{"compound": "SrNi₄O₈ (strontium nickel oxide)", "space_group": "#166", "system": "start: r²SCAN", "method": "spin-polarised G0W0 from r2SCAN (with r2SCAN+U's spin-orbit coupling added)", "exchange splitting of the conduction band edge from G0W0 on top of r2SCAN including spin-orbit coupling [eV]": 0.00, "position of the lowest empty d state relative to the CBM from r²SCAN-based G₀W₀ with spin-orbit coupling [eV]": 0.00}